Simulation summary

Y3TiPt12 (P4/mmm) by DFT (r2SCAN) -> E above hull 2 meV atom⁻¹, energy of cohesion 6.35 eV/atom, total density of states (TDOS) at E_F 0.59 per eV per atom, bare electronic specific heat coefficient γ 22.2 mJ/(mol K²), mass per unit volume 16.57 g cm⁻³, SOC-corrected formation energy -0.988 eV/atom
TbCuAl (P-62m) by DFT (r2SCAN) -> E above hull 0.0 meV atom⁻¹, total density of states (TDOS) at E_F 0.62 per eV per atom, bare electronic specific heat coefficient γ 4.35 mJ/(mol K²), mass per unit volume 7.26 g cm⁻³
Sc2Mg2Ag2AuIn (P-4m2) by DFT (r2SCAN) -> E above hull 23 meV atom⁻¹, energy of cohesion 3.33 eV/atom, total density of states (TDOS) at E_F 0.47 per eV per atom, bare electronic specific heat coefficient γ 8.80 mJ/(mol K²), mass per unit volume 7.12 g cm⁻³, SOC-corrected formation energy -0.457 eV/atom
Ca9Sb3N2 (P-3m1) by r2SCAN+rVV10 -> E above hull 37 meV atom⁻¹, energy of cohesion 3.85 eV/atom, total density of states (TDOS) at E_F 0.20 per eV per atom, bare electronic specific heat coefficient γ 6.6 mJ/(mol K²), mass per unit volume 3.61 g cm⁻³, SOC-corrected formation energy -1.142 eV/atom